First-principles data

crystal & symmetry & theory & E$_{hull}$ [meV atom⁻¹] & E$_{coh}$ per atom [eV per atom] & density [g/cm^3] & E$_{form}$ (SOC) [eV per atom] \\
\hline
Rb3Hg2Br5Cl2 & I4/mmm & r2SCAN+rVV10 & 55 & 2.50 & 4.56 & -1.332 \\